Formula  Space group  Theory  Frequency of the lowest Γ-point optical mode (negative values denote imaginary frequencies) [cm-1]
B4NAs3  Pmm2  GFN1-xTB (tight binding)  -195.4